Computed values

C12H8N2Te4 (P-1)
functional: rVV10
remark: without LO-TO splitting
top optical phonon: 3090 cm⁻¹

MgCu2-type YNi2, (111) slab, Ni-terminated, with Y beneath
functional: r2SCAN meta-GGA
work function: 3.61 eV

Fe3PtAl4 (P4/mmm)
functional: r2SCAN meta-GGA
theoretical band gap with spin-orbit coupling: 0.00 eV

Ba2AgAu3As4 (P-4m2)
functional: r2SCAN meta-GGA
mean interband ε2 from 800 to 2500 nm: 22

InAlBP3 (Pmn21)
functional: PET-OMAD-S (machine-learned potential)
lowest optical phonon at the zone centre (negative if imaginary): 61.30 cm⁻¹
mean lattice thermal conductivity at 300 K: 18.79 W/(m K)
mean lattice thermal conductivity at 300 K with a single isotope of each element: 18.91 W/(m K)

TiVN2 (R-3m)
functional: r2SCAN meta-GGA
net moment: 0.00 μB per atom

Mo5Cu (P4/mmm)
functional: r2SCAN meta-GGA
volume: 15.0 Å³ per atom

T2-MgAl2C2
functional: r2SCAN meta-GGA
remark: without LO-TO splitting
top optical phonon: 658 cm⁻¹

GaN0.978Sb0.022 (F-43m), random alloy
functional: r2SCAN meta-GGA
mean nearest neighbour distances (Ga–N): 1.96 Å
mean nearest neighbour distances (Ga–Sb): 2.38 Å

Sr2Pd4As3Pb (P-4m2), -2.25% biaxial strain in the (110) plane
functional: rVV10
density of states within about 0.2 eV of the Fermi level: 0.577 states/eV per atom
mean in-plane stress, positive in tension: -2.014 GPa

VNiSi (Pnma), (001) surface
functional: r2SCAN meta-GGA
surface energy: 2.55 J/m²

YFeIn4 (Cmcm)
functional: r2SCAN meta-GGA
electrons per atom (filled shells, Y 4d): 2.1
band centre from the Fermi level (filled shells, Y 4d): -2.11 eV
electrons per atom (filled shells, Fe 3d): 6.8
band centre from the Fermi level (filled shells, Fe 3d): -2.22 eV
electrons per atom (filled shells, In 5s): 1.1
band centre from the Fermi level (filled shells, In 5s): -5.68 eV

CuMnTaO6 (P42nm)
functional: r2SCAN+U
electron density of states mass: 17 m_e
effective density of conduction states at 300 K: 1.7e+21 per cm³
distance to the next conduction band of its spin: 0.00 eV
hole mass: 1.9 m_e
hole density of states mass: 1.8 m_e
effective density of valence states at 300 K: 6.2e+19 per cm³

NiCu4Ga (C2/m)
functional: r2SCAN meta-GGA
quadrupole coupling size (Ga): 14.0 MHz
highest NQR line (Ga): 7.03 MHz

Sc2Ni6B (R-3m)
functional: r2SCAN meta-GGA
colour CIELAB (L*): 80
colour CIELAB (a*): 1
colour CIELAB (b*): 6
colour CIELAB (C*): 6

Ba3SrPu2O9 (C2/m)
functional: r2SCAN meta-GGA
nearest neighbours (Pu–O): 2.06 Å
nearest neighbours (Sr–O): 2.36 Å
nearest neighbours (Ba–O): 2.74 Å